Computed values

crystal	space group	theory	result
ICl<sub>3</sub>	Pnma, orthorhombic	HSE06+D3	cell volume V 454.2 Å³; number of atoms in the cell 16; volume per atom 28.39 Å³
alpha-Sn	Fd-3m, cubic	GFN1-xTB (tight binding)	cell volume V (8 atoms) 275.5 Å³; volume per atom 34.43 Å³